Simulation summary

Crystal	Method	Remark	Result
In0.6875Al0.125Ga0.1875P/InxGa1−xAs (x = 0.625) heterojunction, (001) orientation, at the in-plane lattice constant of InP	HSE06 + SOC	-	conduction band step from In0.6875Al0.125Ga0.1875P to In0.625Ga0.375As -0.593 eV; valence band step from In0.625Ga0.375As to In0.6875Al0.125Ga0.1875P -0.421 eV; calculated energy gap of In0.6875Al0.125Ga0.1875P 1.550 eV; calculated energy gap of In0.625Ga0.375As 0.536 eV
LaScxY1−xO3 (x = 0.75)/LaScxIn1−xO3 (x = 0.5) heterojunction, (001) orientation, at the in-plane lattice constant of LaSc0.5In0.5O3	a dielectric-dependent hybrid + SOC	this method failed a lab check: barrier for electrons	conduction band step from LaSc0.75Y0.25O3 to LaSc0.5In0.5O3 0.191 eV
Si0.375Ge0.625/Si on Si0.75Ge0.25(001)	HSE06 + SOC	-	conduction band step from Si0.375Ge0.625 to Si -0.384 eV; valence band step from Si to Si0.375Ge0.625 0.531 eV; calculated energy gap of Si0.375Ge0.625 0.814 eV; calculated energy gap of Si 0.961 eV
NaTaxNb1−xO3 (x = 0.5)/KxNa1−xNbO3 (x = 0.5) heterojunction, (001) orientation, at the in-plane lattice constant of SrTiO3	a dielectric-dependent hybrid + SOC	this method failed a lab check: barrier for electrons	conduction band step from NaTa0.5Nb0.5O3 to K0.5Na0.5NbO3 -0.578 eV